Simulation summary

1. Ba3Gd2O7 [I4/mmm]: r2SCAN meta-GGA (remark: has imaginary modes) most imaginary phonon frequency -106 cm-1